Simulation summary

Compound & Space group & Case & Functional & γ$_{el}$ [mJ/(mol K²)] \\
\hline
FeNb$_5$ & P4/mmm, No. 123 & +0.8% isotropic strain within the (001) plane & PBEsol+DMFT & 20.214 \\